Computed values

| formula | space group | method | EFG Vzz (La) [×10²¹ V/m²] | La quadrupolar asymmetry parameter ηQ | abs(CQ) for La [MHz] | highest pure quadrupole resonance frequency of lanthanum [MHz] | EFG Vzz (Y) [×10²¹ V/m²] | Y quadrupolar asymmetry parameter ηQ |
|---|---|---|---|---|---|---|---|---|
| LaYSi3 | Cmcm | DFT-r2SCAN | -3.03 | 0.24 | 15.1 | 3.22 | -0.42 | 0.96 |